Formula	Space group	Method	Volume of the conventional unit cell (16 atoms) [Å³]	Volume per atom [Å³]
ordered Al₀.₇₅Ga₀.₂₅N	P6₃mc	DFT (PBE)	174.6	10.91